Simulation summary

C14 HfAl2 (P63/mmc) by DFT-HSE06 => unit-cell volume (12 atoms) 206.4 Å³
Zr3Al2Si (Pnma) by DFT-r2SCAN => unit-cell volume (24 atoms) 461.5 Å³
La2YZr2Si4 (Pc) by DFT-r2SCAN => unit-cell volume (18 atoms) 412.7 Å³
Dy4Se7 (P-4m2) by DFT-r2SCAN => unit-cell volume (Z = 1) 263.8 Å³
KLuO2 (R-3m) by DFT-r2SCAN => unit-cell volume (hexagonal axes, Z = 3) 183.8 Å³
Rb2LiGaF6 (Fm-3m) by DFT (LDA) => unit-cell volume (40 atoms) 505.0 Å³
Cr3GaN (Cmcm) by DFT-r2SCAN (remark: doubtful) => unit-cell volume 241.6 Å³, number of atoms in the cell 20
Ba6SbAs2I3 (C2/m) by r²SCAN+rVV10 => unit-cell volume 1022 Å³, number of atoms in the cell 24
YMg14Fe (Amm2) by DFT-r2SCAN => unit-cell volume (Z = 2) 721.6 Å³
Sc5Mg2Co2 (Cmce) by DFT-r2SCAN => unit-cell volume (Z = 4) 753.5 Å³
NaTlHgF6 (P42nm) by DFT-r2SCAN => unit-cell volume 282.4 Å³, number of atoms in the cell 18, volume per atom 15.69 Å³
Zr2AuCu (P4/mmm) by DFT (LDA) => unit-cell volume 70.38 Å³, number of formula units Z 1